With DFT-r2SCAN, we obtain for CuZn2InS4 (Pmn2_1) a static k value of 9.3.
Calculations on SrNp2F12 (I4/mcm) with DFT-r2SCAN (remark: without LO-TO splitting) yield a highest Γ-point phonon frequency of 593 cm^-1.
Calculations on CsHg2Cl4 (P-1) with r²SCAN+rVV10 yield a Cs-site Vzz of -7.33 ×10²¹ V/m², an EFG asymmetry (Cs) of 0.56, an absolute value of the nuclear quadrupole coupling constant of cesium of 0.608 MHz and a highest Cs NQR frequency of 0.126 MHz.
Calculations on KMoO(PO4)Cl (P4/nmm) with r²SCAN+U yield a ΔHf of -2.25 eV/atom.
With r²SCAN+rVV10, we obtain for the (114) surface of Zn2SnSiAs4 (I-42m) (remark: may be polar) a surface energy of 0.91 J/m2.
Calculations on a N substitutional on O in MgTe2O5 (Pbcn) (4c position, (x, y, z) = (0, 0.44, 0.25), growth chemical potentials minimizing the defect's E_form) with r²SCAN with HSE06 band edges (remark: further charges may be stable) yield an E_f(q = 0, EF = E_VBM) of 3.54 eV and an E_f(q = -1, EF = E_VBM) of 4.11 eV.
Calculations on CaLa3Mg2 (P4/mmm) with DFT-r2SCAN yield an imaginary part of the dielectric constant due to interband transitions at 0.5 eV of 61, an imaginary part of the dielectric constant due to interband transitions at 0.75 eV of 54, an imaginary part of the dielectric constant due to interband transitions at 1 eV of 36, an imaginary part of the dielectric constant due to interband transitions at 1.25 eV of 38, an imaginary part of the dielectric constant due to interband transitions at 1.5 eV of 31 and an imaginary part of the dielectric constant due to interband transitions at 2 eV of 14.
Calculations on AlGeS (R-3m) with r²SCAN+D4 yield a net magnetic moment μ of 0.00 μ_B/atom.
Calculations on HfTi2S6 (P-31m) (biaxially strained by -1.5% in the (0001) plane) with HLE16 yield a theoretical bandgap energy of 0.37 eV.
With r²SCAN with HSE06 band edges, we obtain for the O vacancy in strontium magnesium molybdate (I4/m) (Wyckoff position 4e at (0, 0, 0.26)) (remark: further charges may be stable) a 300 K emission peak width (FWHM) for capture of a VBM hole by the +1 charge state of 0.65 eV.
With DFT-r2SCAN, we obtain for the (100) surface of ZrNbC2 (I41/amd) a work function φ of 3.34 eV.
With DFT-r2SCAN, we obtain for Sc2Rh6C (Fm-3m) a ΔHf of -0.69 eV/atom.